Calculated properties

According to r2SCAN and r2SCAN+rVV10, defect chalcopyrite CdAl2Se4 (space group I-4) (remark: signs depend on the cell's orientation) has an electrons' part of the Pockels coefficient (r41) of 1.99 pm/V, an electrons' part of the Pockels coefficient (r63) of 1.95 pm/V, an electrons' part of the Pockels coefficient (r51) of 0.43 pm/V and an electrons' part of the Pockels coefficient (r13) of 0.42 pm/V.